Calculations on Ag2NiO2 [C2/m] with DFT-r2SCAN yield a magnetic moment of 0.0 μB/atom.
With r²SCAN+U, we obtain for Pb<sub>2</sub>VOF<sub>6</sub> [C2/c, #15] a magnetic moment of 0.1 μB/atom.